MnGaS<sub>2</sub>I (No. 10) by PBE+U -> total magnetic moment 0.00 μB/formula unit
Pr<sub>2</sub>(CN<sub>2</sub>)<sub>3</sub> (No. 12) by DFT-r2SCAN (remark: 4f moments left out) -> total magnetic moment 0.00 μB/formula unit
CaCd7Zn8Se8S8 (P1) by DFT-r2SCAN -> total magnetic moment 0.00 μB/formula unit
LiCuFeF6 (P42nm) by r2SCAN+U -> total magnetic moment 0.00 μB/formula unit
CrGaS<sub>2</sub>Br<sub>2</sub> (No. 25) by DFT-PBEsol (remark: another spin order may be lower) -> total magnetic moment 3.0 μB/formula unit
LaBiFe<sub>2</sub>O<sub>6</sub> (No. 155) by RPBE (remark: another spin order may be lower) -> total magnetic moment 6.60 μB/formula unit
Na2AgAlAs2 (Ibam) by DFT-HSE06 -> total magnetic moment 0.00 μB/formula unit
Ba<sub>2</sub>La<sub>8</sub>Al<sub>2</sub>Bi<sub>2</sub>O<sub>3</sub> (No. 139) by DFT-r2SCAN -> total magnetic moment 0.00 μB/formula unit
NdMn4Al8 (I4/mmm) by DFT-r2SCAN (remark: 4f moments left out) -> total magnetic moment 0.00 μB/formula unit
LaFeSe<sub>3</sub> (No. 62) by DFT-HSE06 (remark: another spin order may be lower) -> total magnetic moment 3.05 μB/formula unit
Hg<sub>3</sub>In<sub>2</sub>Se<sub>6</sub> (No. 157) by optB86b-vdW -> total magnetic moment 0.00 μB/formula unit
K<sub>3</sub>Ce<sub>3</sub>PaSe<sub>8</sub> (No. 166) by r2SCAN+rVV10 -> total magnetic moment 4.00 μB/formula unit
CsTa6S8 (P-6) by DFT-PBEsol -> total magnetic moment 0.00 μB/formula unit
Ti<sub>3</sub>NiZn<sub>2</sub> (No. 123) by DFT-r2SCAN -> total magnetic moment 1.4 μB/formula unit
CsK<sub>2</sub>P (No. 225) by r2SCAN+rVV10 -> total magnetic moment 0.00 μB/formula unit
Nd<sub>2</sub>AlGaO<sub>6</sub> (No. 148) by DFT-PBEsol (remark: another spin order may be lower) -> total magnetic moment 6.0 μB/formula unit